{"compound": "Bi3SbV4O16", "space_group": "P2", "system": "(100) biaxial strain, ε = -1.6%", "method": "r2SCAN meta-GGA", "strain energy [meV/atom]": 3.255, "mean in-plane stress (negative in compression) [GPa]": -2.159}
{"compound": "AsTe", "space_group": "Fm-3m", "method": "r2SCAN+rVV10", "high-frequency edge of the phonon DOS [cm-1]": 162, "arithmetic mean of the phonon frequencies [cm-1]": 96, "Debye characteristic temperature from the first moment of the phonon spectrum [K]": 184, "maximum phonon gap [cm-1]": 0, "zero-point vibrational energy [meV/atom]": 17.8, "heat capacity per unit mass at constant volume and 298 K [J/g·K]": 0.242}
{"compound": "Hf5ZrSe8", "space_group": "P1", "method": "r2SCAN meta-GGA", "longest Se bond length in the first coordination shell [angstrom]": 2.922}
{"compound": "Cr2TiO8", "space_group": "C2/c", "method": "r2SCAN and r2SCAN+rVV10", "electronic dielectric constant": 3.97, "ionic part of the relative permittivity": 8.06, "optical refractive index": 1.99, "optical birefringence": 0.579, "normal-incidence reflectance below the band gap": 0.110, "electronic polarisability [Å³ per formula unit]": 17.9}